DFT results

AlInSe4 (C2/m) was studied in r²SCAN+rVV10, where its conventional cell volume equals 583.8 Å³ and its number of formula units Z equals 4.

Within DFT (r2SCAN), triclinic Au4 Pd7 Y1 (P-1) is found to have a cell volume V (Z = 1) of 198.1 Å³.

rhombohedral Al1 In4 P2 Sb3 (R3m) was studied in PET-MAD-S 1.6 (machine-learned potential), where its cell volume V (hexagonal axes) equals 899.8 Å³, its number of formula units Z equals 3 and its volume per atom equals 29.99 Å³.

Within DFT (LDA), rhombohedral C2 K1 O6 Sc1 (R-3) is found to have a unit cell volume (hexagonal axes, 30 atoms) of 360.9 Å³ and a volume per atom of 12.03 Å³.

Within DFT (r2SCAN), monoclinic Na2 O6 Os1 Tl2 (C2/m) is found to have a unit cell volume of 341.7 Å³ and a number of formula units Z of 2.

Within DFT (r2SCAN), tetragonal Mg1 O4 S1 (I-4) is found to have a unit cell volume (Z = 2) of 203.6 Å³.

Within HISS, monoclinic Bi1 Cu3 Se4 (C2/m) is found to have a cell volume V of 331.4 Å³, a number of atoms in the cell of 16 and a volume per atom of 20.71 Å³.

rhombohedral Ga1 Mg1 Rh2 Sc4 (R-3m) was studied in DFT (r2SCAN), where its cell volume V (hexagonal axes) equals 438.7 Å³, its number of atoms in the cell equals 24 and its volume per atom equals 18.28 Å³.

Al1 N1 was studied in DFT (r2SCAN), where its unit cell volume equals 41.60 Å³ and its number of atoms in the cell equals 4.

Within DFT (r2SCAN), tetragonal Ga2 In1 Lu2 N5 (I4mm) is found to have a unit cell volume (Z = 2) of 238.2 Å³.

Within DFT (r2SCAN), Hf2S (P-3m1) is found to have a unit cell volume of 57.93 Å³ and a number of formula units Z of 1.

orthorhombic La1 O6 Sc2 U1 (Pmc2<sub>1</sub>) was studied in r²SCAN+U, where its volume of the conventional unit cell (Z = 2) equals 264.6 Å³ and its volume per atom equals 13.23 Å³.

monoclinic Ge5 Pb1 (Cm) was studied in SOGGA, where its unit cell volume (12 atoms) equals 303.3 Å³.

Within DFT (r2SCAN), tetragonal Al1 Hf2 (I4/mcm) is found to have a volume of the conventional unit cell (Z = 4) of 243.0 Å³.

Within DFT (r2SCAN), LaB2O4Cl (P-1) is found to have a volume of the conventional unit cell of 216.6 Å³, a number of atoms in the cell of 16 and a volume per atom of 13.54 Å³.

Within DFT (r2SCAN), LuAuO2 (P63/mmc) is found to have a cell volume V of 125.0 Å³, a number of atoms in the cell of 8 and a volume per atom of 15.62 Å³.